Calculated properties

r2SCAN with independent particles and HSE06's gap, at 589 nm predicts that calcite-type AlBO3 has a real refractive index (589 nm) of 1.72. PBE+D3(BJ) gives a nanosheet of FePSe3 [R-3] (2-layer stack) (remark: doubtful) a cleavage energy of 0.4 J m⁻². DFT-PBEsol predicts that Ga at the Si position (site 2 of 5) in Ti8Si7Ge [C2/m] (on 1 of 14 sublattice sites) has a unit-cell edge length a of 8.280 angstrom, a lattice parameter b of 7.300 angstrom, a c lattice constant of 7.595 angstrom, an average distance from the dopant site to its 12 nearest neighbors of 2.753 angstrom and a lattice volume change on a per-atom basis of 0.357 %. r2SCAN+rVV10 gives Be(N3)Cl [Pmma] an E_form of -0.4 eV/atom.